Within r2SCAN+rVV10, the (141) surface of Cs2RbInBiAs [Ima2] is found to have a specific surface energy of 0.3 J m-2.
InBiSe2 [R3m, No. 160] was studied in optB88-vdW, where its lowest optical-branch frequency at the BZ center (negative for an imaginary mode) equals 48.57 cm^-1.
Within r2SCAN meta-GGA, Ca3Al2 [C2/c] is found to have a C46 of 2.5 GPa.
Within r2SCAN with spin–orbit coupling, Fe3Co4 [R-3m, No. 166] is found to have a magnetocrystalline anisotropy K of -0.52 MJ/m³, a magnetocrystalline anisotropy (MCA) of -0.036 meV per magnetic atom and a total spin magnetisation (μ₀M_spin) of 2.35 T.
ZrAsF [C2] was studied in r2SCAN+rVV10, where its magnetization M equals 0.0 μB/atom.
RuPd2NiGe2 [P-4m2, No. 115] (+0.5% uniaxial strain along [001]) was studied in r2SCAN+rVV10, where its volume equals 14 Å³/atom.
Within r2SCAN+U, CrTiO4 [P21/c, No. 14] is found to have a resistivity × MFP, worst axis of 656 ×10⁻¹⁶ Ω m² and a charge-current spin polarization P_j of 100 %.
RbMgInO3 [Cmcm, No. 63] was studied in r2SCAN meta-GGA, where its mean Bader charge on rubidium atoms equals 0.80 e, its mean Bader charge on magnesium atoms equals 1.75 e, its mean Bader charge on indium atoms equals 1.84 e and its mean Bader charge on oxygen atoms equals -1.46 e.